Within r²SCAN, Ac2BeO4 in Pnma is found to have a conventional cell volume (28 atoms) of 382.5 Å³ and a volume per atom of 13.66 Å³. Within GGA-PBE, ZrBeB6 in #225 is found to have a cell volume V of 545.3 Å³, a number of atoms in the cell of 32 and a volume per atom of 17.04 Å³. PbSi3C2Ge2 in #35 was studied in r²SCAN, where its unit cell volume (Z = 2) equals 269.7 Å³. AlTaW2Mo4 in #166 was studied in PET-OMat-S (machine-learned potential), where its volume of the unit cell (hexagonal axes, 24 atoms) equals 384.5 Å³ and its volume per atom equals 16.02 Å³. Ca3Ni7B2 in R-3m was studied in GGA-PBE, where its conventional cell volume (hexagonal axes, 36 atoms) equals 489.2 Å³ and its volume per atom equals 13.59 Å³. tellurobismuthite (bismuth telluride) was studied in vdW-DF-C09, where its unit cell volume (hexagonal axes, Z = 3) equals 517.0 Å³. Within GGA-PBEsol, Ti2NbN3 in Cmcm is found to have a unit cell volume of 233.6 Å³ and a number of formula units Z of 4. Within PET-OMAD-S (machine-learned potential), CsLiS in P-6m2 is found to have a volume of the unit cell (Z = 1) of 78.64 Å³ and a volume per atom of 26.21 Å³. Within r2SCAN+rVV10, Mg5Zn3Ta4O18 in P3 is found to have a volume of the unit cell (30 atoms) of 322.2 Å³. Within Stillinger-Weber (force field), Cd2Zn4S3Te3 in #8 is found to have a cell volume (24 atoms) of 612.7 Å³. Within r2SCAN+D3, YBCO (Ba2YCu3O7) is found to have a unit cell volume (13 atoms) of 169.8 Å³. Within DFT-LDA, Fe6In2B in #189 is found to have a unit cell volume of 110.8 Å³ and a number of formula units Z of 1. In3Te2Se2 in #12 was studied in r2SCAN+rVV10, where its cell volume equals 390.9 Å³ and its number of atoms in the cell equals 14. Cu3AgSO in R3m was studied in GGA-PBE, where its volume of the conventional unit cell (hexagonal axes, 18 atoms) equals 309.3 Å³. EuCu2Al in C2/m was studied in HISS, where its unit-cell volume (Z = 2) equals 168.9 Å³. Within r²SCAN, Sc2Ni12P7 in #174 is found to have a volume of the conventional unit cell of 246.3 Å³, a number of formula units Z of 1 and a volume per atom of 11.73 Å³.